Computed values

AFQMC on cohesion (with the RPA's size correction) run on Cu2B2Se3S (C2) finished: auxiliary-field QMC cohesive energy E_coh = 4.08 eV per atom, proportion of the cohesion energy arising from correlation effects = 46 %